First-principles data

Task: estimate the r2SCAN + spin-orbit coupling result for GeB3 [Imma].
Answer: intrinsic electrical conductivity divided by the relaxation time at 900 K 0.00014 ×10¹⁸ per Ω m s

Task: estimate the r2SCAN + spin-orbit coupling result for Y2Cl3 [C2/m] (remark: The undoped crystal's own electrons and holes change the coefficient by 10 μV/K or more up to 10¹⁸ per cm³ at 600 K and up to 10²⁰ at 900 K, and the second set's often at heavier doping and lower temperature too. Those values, of which some even have their sign reversed, hang on the gap, and on giving electrons and holes the same relaxation time. r2SCAN usually makes a gap too narrow. HSE06 gives these bands a gap of 1.22 eV).
Answer: undoped thermopower S at 600 K with relaxation time inversely proportional to the DOS -599 μV/K and undoped thermopower S at 900 K with relaxation time inversely proportional to the DOS -419 μV/K

Q: What does PBE0 give for the Sc_{Zr}–C_{O} pair in monoclinic zirconia (remark: C_O(+6) may not be converged)?
A: The association energy (C_{O} (q = +6) + Sc_{Zr} (q = -1) → (C_{O}–Sc_{Zr}) (q = +5), positive if bound) is 1.72 eV.

Task: estimate the PET-OMat-S (machine-learned potential) result for ordered Na2.5Li0.5Sb0.5As0.5 [R3m].
Answer: V/N 26 Å^3/atom

Task: estimate the r2SCAN with HSE06 band edges result for the N_{O} defect in K2SrP4O12 [I-4] (Wyckoff position 8g (0.05, 0.8, 0.57)).
Answer: emission bandwidth at room temperature for electron capture by a center of charge 0 0.88 eV

Q: What does DFT (r2SCAN) give for Ba2AcNpO6 [P2_1/c]?
A: The E(VB) − E(VB−1) in the spin channel of the valence-band maximum is 0.00 eV.

Task: estimate the DFT (r2SCAN) result for Na2YIrO6 [P2_1/c].
Answer: orbital-resolved DOS at EF for Y 4d (eV⁻¹ per Y atom) 0.065, orbital-resolved DOS at EF for Ir 5d (eV⁻¹ per Ir atom) 1.51 and orbital-resolved DOS at EF for O 2p (eV⁻¹ per O atom) 0.44

Task: estimate the r2SCAN with HSE06 band edges result for a crystalline vanadium nitride/amorphous zirconia stack, with 4.5 interfacial O atoms per nm² (remark: a learned potential made the glass; doubtful).
Answer: φBp 2.803 eV

Task: estimate the DFT (r2SCAN) result for the (31-40) surface of RbMo3S3 [P63/m].
Answer: work function φ 3.2 eV

Q: What does DFT (r2SCAN) give for La4FeIn [Immm]?
A: The fractional change in magnetic moment per fractional change in volume is 1.34.

Task: estimate the r2SCAN+rVV10 with HSE06 band edges result for trigonal praseodymium oxyselenide (0001)/rhombohedral molybdenum disulfide (0001) (remark: 4f levels left out).
Answer: valence band offset Ev(Pr2O2Se) − Ev(MoS2) 0.67 eV and conduction band offset Ec(Pr2O2Se) − Ec(MoS2) 2.26 eV

Task: estimate the OFR2 result for ordered Si0.5Ge0.5 [P-6m2] (+1% isotropic strain within the (0001) plane).
Answer: V/N 21 Å^3/atom